First-principles data

According to GGA-PBEsol, Mn₂PtNiSb₂ (#189) (remark: another spin order may be lower) has a magnetic moment of 7.21 μB/formula unit.
According to GGA-PBE, τ-manganese aluminum (#123) has a total spin moment of 2.33 μB per formula unit.
At the r²SCAN level, Ca2Mn2VO8 (C2) (remark: another spin order may be lower) shows a magnetic moment per formula unit of 7.00 μB.
At the SCAN level, MnFeNi₆ (#123) shows a total spin moment per formula unit of 10.83 μB.